{"compound": "MgAgInGa", "space_group": "Cm", "method": "r2SCAN meta-GGA", "formation energy per atom [eV per atom]": -0.09}
{"compound": "Pt2MnAl", "space_group": "I4/mmm", "method": "r2SCAN meta-GGA", "formation energy per atom [eV per atom]": -0.88}
{"compound": "Pb2CdOsO6", "space_group": "P21/c", "method": "r2SCAN meta-GGA", "formation energy per atom [eV per atom]": -1.23}
{"compound": "SrCaAgMg", "space_group": "P-1", "system": "2 + 2 superlattice", "method": "DFT (PBEsol)", "formation energy per atom [eV per atom]": -0.15}
{"compound": "AuCu3-type YbIn3", "method": "BEEF-vdW", "formation energy per atom [eV per atom]": -0.32}
{"compound": "TiFe3Ga2", "space_group": "P4/mmm", "method": "BLYP", "remark": "doubtful: it includes the strain energy of another functional's geometry", "formation energy per atom [eV per atom]": -0.09}
{"compound": "Co2Ni2Ir5", "space_group": "C2/m", "method": "r2SCAN meta-GGA", "formation energy per atom [eV per atom]": 0.06}
{"compound": "InBrF2", "space_group": "Cmcm", "method": "r2SCAN+rVV10", "formation energy per atom [eV per atom]": -2.16}